Ba5Ni2Pb (I4/mcm)
functional: DFT-r2SCAN
cell volume (Z = 4): 1199 Å³
volume per atom: 37.48 Å³

In₂VNb₅ (No. 139)
functional: DFT-HSE06
volume of the conventional unit cell (16 atoms): 290.5 Å³

Pt₃Ba₃Li₃Cs (No. 63)
functional: r²SCAN+rVV10
cell volume V (160 atoms): 5341 Å³
volume per atom: 33.38 Å³

Mg₄CuO₅ (No. 5)
functional: r²SCAN+U
volume of the conventional unit cell (40 atoms): 374.8 Å³

Ni₅Co₅Fe₂ (No. 123)
functional: DFT-r2SCAN
conventional cell volume: 130.2 Å³
number of formula units Z: 1
volume per atom: 10.85 Å³

Fe₂CoSe₄ (No. 50)
functional: DFT-r2SCAN
volume of the conventional unit cell (Z = 2): 342.9 Å³
volume per atom: 24.49 Å³

VFeCoSi (F-43m)
functional: MACE-MPA-0 (machine-learned potential)
unit-cell volume (Z = 4): 176.7 Å³
volume per atom: 11.04 Å³

Ni₂ScSi₂ (No. 139)
functional: PET-OMAD-S (machine-learned potential)
cell volume V (10 atoms): 135.5 Å³
volume per atom: 13.55 Å³

La3Rh2ZnGa2 (Ima2)
functional: PET-OMat-S (machine-learned potential)
unit cell volume: 754.5 Å³
number of atoms in the cell: 32

NbHf₂TaSi₄ (No. 47)
functional: MACE-MPA-0 (machine-learned potential)
unit cell volume: 133.5 Å³
number of formula units Z: 1
volume per atom: 16.69 Å³

Al₂Hf₄Si₃Ge (No. 8)
functional: r²SCAN+SOC
conventional cell volume: 336.4 Å³
number of formula units Z: 2

Zr₂HfGeO₈ (No. 8)
functional: WC
volume of the conventional unit cell: 321.4 Å³
number of formula units Z: 2

vysotskite (PdS) (P42/m)
functional: SevenNet-l3i5 (machine-learned potential)
conventional cell volume: 284.7 Å³
number of atoms in the cell: 16

Pb₂Ga₂KCs (No. 99)
functional: SevenNet-0 (machine-learned potential)
conventional cell volume: 219.3 Å³
number of formula units Z: 1

Al₂InNAs₂ (No. 8)
functional: DFT-PBEsol
cell volume (12 atoms): 230.4 Å³

HfAl₂BaO₆ (No. 155)
functional: MACE-MPA-0 (machine-learned potential)
conventional cell volume (hexagonal axes, 30 atoms): 337.5 Å³
volume per atom: 11.25 Å³

Al₅GaInSb₇ (No. 160)
functional: PET-OMat-S (machine-learned potential)
unit cell volume (hexagonal axes): 1304 Å³
number of atoms in the cell: 42
volume per atom: 31.05 Å³

Sc₂C (No. 186)
functional: r²SCAN+D3(BJ)
volume of the unit cell (Z = 2): 105.3 Å³

C₂₅H₃₀Cl₂FeN₆O₈ (No. 1)
functional: r²SCAN+rVV10
cell volume V (Z = 1): 687.6 Å³

Tl₂Mg₆N (No. 225)
functional: DFT-PBEsol
unit-cell volume: 691.7 Å³
number of atoms in the cell: 36

AgRuLu₂C (No. 123)
functional: DFT-PBEsol
unit cell volume (Z = 1): 87.64 Å³

Al2Cu (P-3m1)
functional: PET-OMat-S (machine-learned potential)
unit cell volume: 43.96 Å³
number of formula units Z: 1

AlY₂InN₄ (No. 115)
functional: DFT-PBE
unit cell volume: 121.8 Å³
number of atoms in the cell: 8

Bi₂SnZn (No. 160)
functional: DFT-PBEsol
conventional cell volume (hexagonal axes, 12 atoms): 405.2 Å³
volume per atom: 33.77 Å³

Pt₄Pd₃Mo (No. 139)
functional: DFT-r2SCAN
conventional cell volume: 241.8 Å³
number of atoms in the cell: 16

SrLi₄P₂ (No. 166)
functional: DFT-PBE
conventional cell volume (hexagonal axes): 377.7 Å³
number of atoms in the cell: 21
volume per atom: 17.98 Å³

Mg3SnP2Se2 (Pmc21)
functional: DFT-r2SCAN
volume of the conventional unit cell (Z = 2): 409.8 Å³

RuNiGeSi (P21)
functional: PET-OMat-S (machine-learned potential)
volume of the conventional unit cell: 104.2 Å³
number of atoms in the cell: 8
volume per atom: 13.03 Å³

4H-SnS2 (P63mc)
functional: vdW-DF-C09
unit cell volume (6 atoms): 135.7 Å³

IrCrO₄ (No. 65)
functional: DFT-r2SCAN
volume of the unit cell (Z = 2): 121.6 Å³

α-Ti
functional: optB88-vdW
conventional cell volume (2 atoms): 34.09 Å³

AlBi₂O₄Br (No. 125)
functional: r²SCAN+rVV10
unit cell volume (16 atoms): 254.4 Å³